Simulation summary

According to r²SCAN+rVV10 with dielectric-dependent hybrid r²SCAN band edges, P-4m2 Ga2AsP(100) [zincblende (110)] on F-43m AlP(110) (remark: not checked against measurements) has a valence band lineup (Ga₂AsP measured from AlP) of 1.08 eV and a conduction band lineup (Ga₂AsP measured from AlP) of 0.38 eV.
At the r²SCAN+rVV10 with HSE06 band edges level, Fm-3m CaS(100) on P4/nmm PrSF(001) (remark: 4f levels left out) shows a valence band lineup (CaS measured from PrSF) of 0.236 eV and a conduction band lineup (CaS measured from PrSF) of 1.55 eV.
Experimentally, the interface of GaAs with Ga0.5In0.5P has a valence band offset of 0.3 eV (GaAs's edge is the higher, lattice-matched) and a conduction band offset of 0.03 eV (in size). At the HSE level, tetragonal InGaP₂(001) [zincblende (100)] with a cubic GaAs(100) overlayer, lattice match 4 (remark: not checked against measurements) shows a valence band lineup (GaAs measured from InGaP₂) of 0.37 eV and a conduction band lineup (GaAs measured from InGaP₂) of -0.09 eV.
According to r²SCAN+rVV10 with HSE06 band edges, cubic ScN(100) with a monoclinic In₂Ge₂O₇(010) overlayer has a valence band lineup (In₂Ge₂O₇ measured from ScN) of -3.34 eV and a conduction band lineup (In₂Ge₂O₇ measured from ScN) of -0.38 eV.